Calculated properties

formula, symmetry, theory, remark, result
AcBaSiO3N, Pnma, DFT-r2SCAN, -, ΔE vs. competing phases 9 meV atom⁻¹
PdSrF4, I4/mcm, r²SCAN + spin-orbit coupling, "The undoped crystal's own electrons and holes change the coefficient by 10 μV/K or more up to 10¹⁸ per cm³ at 900 K, and the second set's often at heavier doping and lower temperature too. Those values hang on the gap, and on giving electrons and holes the same relaxation time. r2SCAN usually makes a gap too narrow. HSE06 gives these bands a gap of 3.58 eV; The holes are so heavy that they may hop rather than move in bands, which the calculation assumes", intrinsic conductivity per unit relaxation time (σ/τ) at T = 900 K 0.00063 ×10¹⁸ per Ω m s